Compound  Symmetry  System  Theory  Remark  Result  experiment
wolframite InNbO4  -  point defect V_O, Wyckoff position 4g (0.24, 0.12, 0.6)  DD-RSH-CAM  further charges may be stable  charge-state transition level (0/2+) referenced to the VBM 4.07 eV; charge-state transition level (0/2+) under the CBM 1.88 eV; acceptor ionization energy (-/0) 4.54 eV; charge-state transition level (-/0) under the CBM 1.41 eV; charge-state transition level (2-/-) referenced to the VBM 5.86 eV; charge-state transition level (2-/-) under the CBM 0.09 eV  -
orthorhombic Ti3Ta2Mo3  No. 71  -  DFT-r2SCAN  -  volume-normalized absorption cross section of a small nanosphere in water (400–700 nm) 13 μm²/μm³; volume-normalized absorption cross section of a small nanosphere in water (700–1350 nm) 4.4 μm²/μm³  -
tetragonal Hg2GeS4  No. 82  -  DFT-r2SCAN  -  effective hole mass parallel to the ab plane 0.92 m_0; hole eff. mass (c direction) 2.1 m_0  -
BaMg3(CO3)4  R32  at 300 K  DFT-r2SCAN  -  lattice thermal conductivity 2.6 W/m·K; isotopically pure lattice thermal conductivity 2.6 W/m·K; κph with boundary scattering for 100 nm grains 2.3 W/m·K; lattice heat diffusivity 1.1 mm²/s; volumetric heat capacity at constant volume 2.36 MJ/(m³ K); heat-capacity-weighted anharmonic linewidth-to-frequency ratio in percent 2.4  -
monoclinic ZnH2Se2O8  No. 14  -  DFT-r2SCAN  -  electron effective mass along [010] 0.51 m_0; electron m* at 12° relative to the a axis 0.53 m_0; electron effective mass along a direction 12° from the reciprocal axis c* 0.62 m_0  -
cubic CrFe6Ge  No. 200  -  DFT-r2SCAN  -  real dielectric function ε1(633 nm) -6.7; imaginary part of the dielectric function at 633 nm 33  -
monoclinic Sr2ZnPbS4  No. 10  -  DFT (LDA)  -  formation enthalpy -1.5 eV atom⁻¹  -
CeZnSbO  P4/nmm  at 300 K  DFT-r2SCAN  -  frequency at 50% cumulative lattice thermal conductivity 49 cm^-1; frequency at 90% cumulative lattice thermal conductivity 278 cm^-1  -
LaMgNi4  F-43m  -  DFT-r2SCAN  -  shear modulus G 48.0 GPa; tensile modulus 127 GPa; Poisson coefficient 0.32; mass per unit volume 7.45 g/cm^3; bulk modulus (K) 118 GPa; AU 0.20  -
cubic Au2In3Sn  No. 224  point defect H_i  DFT-r2SCAN  -  binding energy of a single interstitial H atom -1.00 eV; effective volume of one added hydrogen atom 11.4 Å^3; change in the cell's net magnetic moment due to a single hydrogen interstitial 0.00 μ_B  -
trigonal Gd2GeCl2  No. 164  -  r²SCAN+rVV10  -  effective mass of electrons in the (001) plane 0.29 m_0; electron effective mass along c 1.0 m_0  -
delafossite CoPdO2  -  -  DFT-r2SCAN  -  net magnetic moment μ 0.0 Bohr magnetons per atom  -
cubic SrTiO3  Pm-3m  +2.4% biaxial strain in the (111) plane  DFT-HSE06  -  calculated band gap Eg 3.1 eV  unstrained SrTiO3 (Pm-3m): band gap = 3.2 eV (bulk)
Na3Tb2SbTe6  C2/m  -  r²SCAN+rVV10  4f levels left out  calculated band gap Eg 2.0 eV  -
monoclinic VAs2  No. 12  -  DFT-r2SCAN  -  net magnetic moment μ 0.0 Bohr magnetons per atom  -
tetragonal SrPd2GeSi  No. 107  -  DFT-r2SCAN  -  shear modulus G 41.4 GPa; tensile modulus 108 GPa; Poisson coefficient 0.30; mass per unit volume 6.95 g/cm^3; bulk modulus (K) 91.5 GPa; AU 0.36  -
tetragonal La2Te3  No. 122  spin-restricted  r²SCAN+rVV10  -  formation enthalpy -1.9 eV atom⁻¹  La2Te3 (I-43d): formation enthalpy = -724 kJ/mol, or -1.5 eV/atom (298 K)
hexagonal WNiP  No. 189  -  DFT-r2SCAN  -  shear modulus G 92.1 GPa; tensile modulus 248 GPa; Poisson coefficient 0.35; mass per unit volume 12.4 g/cm^3; bulk modulus (K) 270 GPa; AU 0.08  -
tetragonal NaLiUF6  No. 102  -  r²SCAN+U  -  zz component of the Na electric-field-gradient tensor in its principal axis system 0.59 ×10²¹ V/m²; quadrupole asymmetry parameter for sodium 0.59; magnitude of the Na quadrupole coupling constant 1.48 MHz; maximum sodium nuclear quadrupole resonance (NQR) frequency 0.782 MHz; zz component of the Li electric-field-gradient tensor in its principal axis system -0.03 ×10²¹ V/m²; quadrupole asymmetry parameter for lithium 0.91  -
rhombohedral SrLaAsSe  No. 160  -  r²SCAN+rVV10  -  effective hole mass parallel to the ab plane 0.82 m_0; hole eff. mass (c direction) 0.95 m_0  -
Mg2Ir6B  Fm-3m  -  DFT-r2SCAN  -  PDOS(EF) of iridium 5d orbitals per eV per atom of Ir 0.83; PDOS(EF) of boron 2p orbitals per eV per atom of B 0.31  -
LiTa3O8  C2/c  Ta on Li's site  DFT-HSE06  -  spectral width of the emission at room temperature (h⁺ capture, initial q = +3) 0.71 eV  -
chalcopyrite CdSnSb2  -  -  r²SCAN+rVV10  may be too low, without LO-TO splitting  high-frequency edge of the phonon DOS 185 cm^-1  -
tetragonal TaFeRh2  No. 123  -  HISS  doubtful: it relaxed to a cell whose proportions differ from the given one's by over 8%  near-Fermi-level density of states (DOS, window half-width ≈ 0.2 eV) 0.227 states/eV per atom; spin polarisation near the Fermi level -56.49 %; maximum atom-resolved spin moment 3.348 μ_B  -
a-Ga0.12Te0.88  -  -  r²SCAN with HSE06's shift  a learned potential made the glass  refractive index n at λ = 1550 nm 4.526  -
orthorhombic Ba2GeO4  No. 33  -  DFT-r2SCAN  -  elastic stiffness C44 19.6 GPa; elastic stiffness C55 34.3 GPa; elastic stiffness C66 37.7 GPa  -
cubic MgAl  No. 221  -  DFT-r2SCAN  without LO-TO splitting  ω_max(Γ) 281 cm^-1  -
orthorhombic Li2PbNiO4  No. 74  -  r²SCAN+U  -  average spin moment per Ni atom including induced moments 2 μ_B  -
trigonal TlZnInCl6  No. 149  -  DFT-HSE06  -  calculated band gap Eg 4.2 eV  -
monoclinic MgZnCd5Te7  No. 8  under 4 GPa  DFT-PBEsol  -  calculated min. direct gap 1.158 eV  -
PbS  P21/m  -  r²SCAN+rVV10 shifted to the HSE06 gap  -  calculated absorption onset relative to the band gap 0.30 eV; E_onset (direct absorption, α = 10/μm) 2.65 eV; coefficient of direct absorption for 589 nm light 2.9 per μm; photovoltaic efficiency limit of a 0.5 μm film from direct optical transitions 23.6 %  -
PbB4O7  Pmn21  Nd on Pb's site  r²SCAN with HSE06 band edges  further charges may be stable  spectral width of the emission at room temperature (h⁺ capture, initial q = 0) 0.66 eV  -